Computed values

Cs₂RbH₃ (P-3m1), element: H by r²SCAN, harmonic, at constant volume → harmonic heat capacity at 298 K by r2SCAN 121.2 J/(mol K)
AcNi2 (P6/mmm) by r²SCAN, harmonic, at constant volume → harmonic heat capacity at 298 K by r2SCAN 72.3 J/(mol K)